Simulation summary

crystal & symmetry & case & theory & result \\
\hline
Fm-3m Yb(111) on P63/mmc Hf2S(0001) & - & - & r2SCAN+rVV10 & work of interfacial separation 2.97 J/m²; minimum atom–atom distance between film and substrate 2.60 angstrom; junction contact potential -3.28 eV \\
BaBS$_{3}$ & P2$_{1}$/c & - & DFT-r2SCAN & total magnetic moment per atom 0.00 μB/atom \\
CaAs$_{2}$O$_{6}$ & P6$_{3}$/mcm & - & DFT-r2SCAN & formation energy relative to the convex hull 6 meV atom⁻¹; E$_{coh}$ 4.69 eV/atom; density 4.57 g/cm³ \\
K2GaPuBr6 & P21/c & - & r2SCAN+U & theoretical min. direct gap 1.76 eV; bandgap calculated with spin–orbit coupling (SOC) 1.71 eV \\
Hg4Se3S & Pmn21 & (110) surface & r2SCAN+rVV10 & surface energy γ 0.25 J/m² \\
Zn7S3TeSe3 & Cm & - & DFT-PBEsol & ΔE$_{f}$ -0.67 eV/atom \\
ZnRhSnS4 & Imma & - & DFT-r2SCAN & stiffness coefficient c$_{11}$ 119 GPa; stiffness coefficient c$_{12}$ 46.3 GPa; stiffness coefficient c$_{13}$ 74.2 GPa; stiffness coefficient c$_{22}$ 145 GPa; stiffness coefficient c$_{23}$ 71.6 GPa; stiffness coefficient c$_{33}$ 115 GPa \\
PbGeO$_{4}$ & Pnc2 & - & DFT-PBEsol & volume 11.5 Å³ per atom \\
Mo$_{2}$GaC MAX phase & P6$_{3}$/mmc & - & DFT-PBEsol & Allen–Dynes logarithmic average frequency 21.9 meV; λ$_{L}$ (clean limit) 49 nm; ξ$_{0}$ (clean limit) 61 nm; Fermi-surface variation of the superconducting energy gap Δ 55 %; λ⟨ω²⟩ 762 meV² \\
Cu$_{2}$Cd Laves phase & P6$_{3}$/mmc & - & DFT-r2SCAN & relative increase in electrical resistivity with temperature at 300 K 0.35 % per K; specific electrical resistance at 77 K 1.3 micro-ohm cm; lowest 8 nm nanowire resistivity among the three axes at 300 K 15 micro-ohm cm; current-weighted electron mean free path at 300 K 15 nm; Drude relaxation time at 300 K 14 fs; electronic thermal conductivity from the Wiedemann–Franz law at 300 K 110 W/mK \\
V2AlC on AlP(110) & - & - & DFT-r2SCAN & γ$_{int}$ 0.92 J/m² \\
MgPtIrO$_{6}$ & P$\bar{3}$1c & - & DFT-r2SCAN & magnitude of the O quadrupole coupling constant 5.80 MHz; highest-frequency O NQR line 1.64 MHz \\